First-principles data

Within HSE, Ac3 Ce1 O8 Rb3 (R-3m) is found to have a calculated band gap of 4.18 eV.
Br2 I4 Pa1 Rb2 (C2/m) was studied in r2SCAN+rVV10, where its electron mass (at 15° from the normal to the ab plane) equals 21 m_e and its electron mass (along b) equals 45 m_e.
Ag8 Ge1 S6 (Pna2<sub>1</sub>) (using the r²SCAN-relaxed structure) was studied in G0W0@r2SCAN, plus r2SCAN's shift by spin-orbit coupling, where its calculated least direct gap equals 1.49 eV. As measured, it has a band gap of 1.4 eV (single crystal).
P63/mcm Sc5Si3(10-10) on Pm-3m NbRh3(100) was studied in r2SCAN+rVV10, where its work of separation equals 4.65 J/m², its shortest distance across equals 2.26 Å and its contact potential equals -0.01 eV.